Calculations on a-C95H5 (3.457 g/cm3) with r2SCAN+rVV10 (remark: a learned potential made the glass; the glass is under strong stress; this method failed its lab check; its conductivities tend to be low) yield a thermal conductivity at 100 K from Allen-Feldman theory of 0.486 W/(m·K), a thermal conductivity at 150 K from Allen-Feldman theory of 1.04 W/(m·K), a thermal conductivity at 200 K from Allen-Feldman theory of 1.64 W/(m·K), a thermal conductivity at 250 K from Allen-Feldman theory of 2.22 W/(m·K), a thermal conductivity at 400 K from Allen-Feldman theory of 3.53 W/(m·K) and a thermal conductivity at 500 K from Allen-Feldman theory of 4.09 W/(m·K).

Calculations on a-SiO2-TiO2 (molar ratio 89:11) with r2SCAN+rVV10 (remark: a learned potential made the glass; this method failed its lab check; its conductivities tend to be low) yield a thermal conductivity at 100 K from Allen-Feldman theory of 0.462 W/(m·K), a thermal conductivity at 150 K from Allen-Feldman theory of 0.634 W/(m·K), a thermal conductivity at 200 K from Allen-Feldman theory of 0.753 W/(m·K), a thermal conductivity at 250 K from Allen-Feldman theory of 0.839 W/(m·K), a thermal conductivity at 400 K from Allen-Feldman theory of 0.995 W/(m·K) and a thermal conductivity at 500 K from Allen-Feldman theory of 1.05 W/(m·K).

With r2SCAN+rVV10, we obtain for a-Si37Sb20Te43 (at.%) (remark: a learned potential made the glass; this method failed its lab check; its conductivities tend to be low) a thermal conductivity at 600 K from Allen-Feldman theory of 0.130 W/(m·K).

With r2SCAN+rVV10, we obtain for a-C47H7Si46 (2.672 g/cm3) (remark: a learned potential made the glass; this method failed its lab check; its conductivities tend to be low) a thermal conductivity at 100 K from Allen-Feldman theory of 0.510 W/(m·K), a thermal conductivity at 150 K from Allen-Feldman theory of 0.816 W/(m·K), a thermal conductivity at 200 K from Allen-Feldman theory of 1.03 W/(m·K), a thermal conductivity at 250 K from Allen-Feldman theory of 1.19 W/(m·K), a thermal conductivity at 400 K from Allen-Feldman theory of 1.42 W/(m·K) and a thermal conductivity at 500 K from Allen-Feldman theory of 1.50 W/(m·K).

With r2SCAN+rVV10, we obtain for a-In14Sn8Se78 (at.%) (remark: a learned potential made the glass; this method failed its lab check; its conductivities tend to be low) a thermal conductivity at 100 K from Allen-Feldman theory of 0.139 W/(m·K), a thermal conductivity at 150 K from Allen-Feldman theory of 0.147 W/(m·K), a thermal conductivity at 200 K from Allen-Feldman theory of 0.150 W/(m·K), a thermal conductivity at 250 K from Allen-Feldman theory of 0.151 W/(m·K), a thermal conductivity at 400 K from Allen-Feldman theory of 0.153 W/(m·K) and a thermal conductivity at 500 K from Allen-Feldman theory of 0.154 W/(m·K).

With r2SCAN+rVV10, we obtain for amorphous Si83La17 oxide (remark: a learned potential made the glass; this method failed its lab check; its conductivities tend to be low) a thermal conductivity at 600 K from Allen-Feldman theory of 0.918 W/(m·K).

Calculations on a-Si0.58Al0.33Sr0.09O0.7N0.7 with r2SCAN+rVV10 (remark: a learned potential made the glass; this method failed its lab check; its conductivities tend to be low) yield a thermal conductivity at 100 K from Allen-Feldman theory of 0.438 W/(m·K), a thermal conductivity at 150 K from Allen-Feldman theory of 0.676 W/(m·K), a thermal conductivity at 200 K from Allen-Feldman theory of 0.855 W/(m·K), a thermal conductivity at 250 K from Allen-Feldman theory of 0.987 W/(m·K), a thermal conductivity at 400 K from Allen-Feldman theory of 1.22 W/(m·K) and a thermal conductivity at 500 K from Allen-Feldman theory of 1.30 W/(m·K).

With r2SCAN+rVV10, we obtain for a-In2O3–GeO2–ZnO–Al2O3 (39.3 mol% In2O3, 32.6 mol% GeO2, 19.3 mol% ZnO, 8.9 mol% Al2O3) (remark: a learned potential made the glass; this method failed its lab check; its conductivities tend to be low) a thermal conductivity at 600 K from Allen-Feldman theory of 0.790 W/(m·K).

With r2SCAN+rVV10, we obtain for amorphous Zn42Ga30Sn14W14 oxide (remark: a learned potential made the glass; this method failed its lab check; its conductivities tend to be low) a thermal conductivity at 600 K from Allen-Feldman theory of 0.799 W/(m·K).

Calculations on a-Ge48Sb14Te38 (at.%) with r2SCAN+rVV10 (remark: a learned potential made the glass; this method failed its lab check; its conductivities tend to be low) yield a thermal conductivity at 600 K from Allen-Feldman theory of 0.170 W/(m·K).

Calculations on amorphous 9.2Na2O·10.9K2O·12.3BaO·8.1Al2O3·2.4SiO2·57.2P2O5 with r2SCAN+rVV10 (remark: a learned potential made the glass; this method failed its lab check; its conductivities tend to be low) yield a thermal conductivity at 100 K from Allen-Feldman theory of 0.280 W/(m·K), a thermal conductivity at 150 K from Allen-Feldman theory of 0.347 W/(m·K), a thermal conductivity at 200 K from Allen-Feldman theory of 0.395 W/(m·K), a thermal conductivity at 250 K from Allen-Feldman theory of 0.430 W/(m·K), a thermal conductivity at 400 K from Allen-Feldman theory of 0.497 W/(m·K) and a thermal conductivity at 500 K from Allen-Feldman theory of 0.524 W/(m·K).

Calculations on a-SiO2–Al2O3–GeO2 (79.8 mol% SiO2, 9.3 mol% Al2O3, 10.9 mol% GeO2) with r2SCAN+rVV10 (remark: a learned potential made the glass; the cells have voids; this method failed its lab check; its conductivities tend to be low) yield a thermal conductivity at 600 K from Allen-Feldman theory of 1.03 W/(m·K).